Simulation summary

## (100) orthorhombic BiAlO3 surface (Pnma, no. 62), 8.1 Å thick layer
DFT-HSE06 results
calculated band gap: 3.59 eV

## monoclinic Rb2CrNp2S6 (C2/m, no. 12)
r2SCAN+rVV10 results
states at Fermi level with spin-orbit coupling: 0.31 per eV per atom

## monoclinic La7Rh4Ir (Cm, no. 8)
DFT-r2SCAN results
bulk modulus: 59 GPa

## rhombohedral Bi2CdRhO6 (R3, no. 146)
DFT-r2SCAN results
mean Bader charge (Bi): 1.96 e
mean Bader charge (Cd): 1.30 e
mean Bader charge (Rh): 1.53 e
mean Bader charge (O): -1.13 e